SnSi9 in Cm
functional: PET-OMat-S (machine-learned potential)
cell volume: 433.2 Å³
number of atoms in the cell: 20

cubic ScNaSn in F-43m, No. 216
functional: r²SCAN
cell volume: 306.7 Å³
number of atoms in the cell: 12
volume per atom: 25.56 Å³

cubic Ni2NbSn in Fm-3m, No. 225
functional: LAK
cell volume V: 244.2 Å³
number of formula units Z: 4

tetragonal Sr2RuS4 in I4/mmm, No. 139
functional: OFR2
conventional cell volume: 312.6 Å³
number of atoms in the cell: 14

Mg2SbBr4 in R-3m
functional: vdW-DF3-opt2
unit cell volume (hexagonal axes, Z = 6): 1182 Å³
volume per atom: 28.14 Å³

rhombohedral Na2ScH4 in R-3m, No. 166
functional: r2SCAN+rVV10
conventional cell volume (hexagonal axes): 305.3 Å³
number of formula units Z: 3
volume per atom: 14.54 Å³

YOs in P63/mmc
functional: r2SCAN+D3(BJ)
conventional cell volume (4 atoms): 92.79 Å³

hexagonal Re3C in P-6m2, No. 187
functional: PET-OMAD-S (machine-learned potential)
unit cell volume (Z = 1): 48.77 Å³

Hg2Zn4SSe5 in Cm
functional: PET-OMAD-S (machine-learned potential)
unit cell volume (24 atoms): 570.6 Å³

SrCuCo2F8 in Cmmm
functional: r2SCAN+rVV10
cell volume (Z = 2): 316.6 Å³

tetragonal W2IrB2 in P4/mbm, No. 127
functional: r²SCAN
conventional cell volume: 113.0 Å³
number of formula units Z: 2
volume per atom: 11.30 Å³

hexagonal GeSiO4 in P-6m2, No. 187
functional: SevenNet-0+D3(BJ) (machine-learned potential)
conventional cell volume: 228.2 Å³
number of formula units Z: 2

rhombohedral InY2Al4N7 in R3m, No. 160
functional: PET-MAD-S 1.6 (machine-learned potential)
cell volume V (hexagonal axes): 554.6 Å³
number of formula units Z: 3

tetragonal Cu2InGaS4 in I-42m, No. 121
functional: PET-OMat-S (machine-learned potential)
unit cell volume: 325.5 Å³
number of atoms in the cell: 16
volume per atom: 20.35 Å³

cubic Ba4Hf3TaO12 in Im-3m, No. 229
functional: r²SCAN
unit cell volume: 574.0 Å³
number of formula units Z: 2
volume per atom: 14.35 Å³

Li2BaSi in R-3m
functional: r2SCANh
unit cell volume (hexagonal axes): 293.2 Å³
number of atoms in the cell: 12

trigonal AlIn5P6 in P-31m, No. 162
functional: vdW-DF3-opt2
cell volume V: 245.4 Å³
number of formula units Z: 1

rhombohedral Li2Ni2O3 in R-3m, No. 166
functional: r²SCAN
volume of the unit cell (hexagonal axes, 42 atoms): 354.9 Å³

rhombohedral CeYN2 in R-3m, No. 166
functional: r²SCAN
unit cell volume (hexagonal axes, Z = 3): 186.2 Å³
volume per atom: 15.52 Å³

orthorhombic Hf3Zr3Ta2N2 in Fmmm, No. 69
functional: rev-vdW-DF2
unit-cell volume (40 atoms): 706.5 Å³

tetragonal GeSi9 in I-4, No. 82
functional: r²SCAN
cell volume: 1628 Å³
number of formula units Z: 8
volume per atom: 20.35 Å³

orthorhombic K2PbO3 in Pnma, No. 62
functional: r²SCAN
unit cell volume (Z = 4): 442.6 Å³
volume per atom: 18.44 Å³

rhombohedral As3SbSTe5 in R3m, No. 160
functional: PET-OMat-S+D3(BJ) (machine-learned potential)
unit cell volume (hexagonal axes, 30 atoms): 801.7 Å³

monoclinic ZrF4 in P21/c, No. 14
functional: HSE06
unit-cell volume: 241.6 Å³
number of atoms in the cell: 20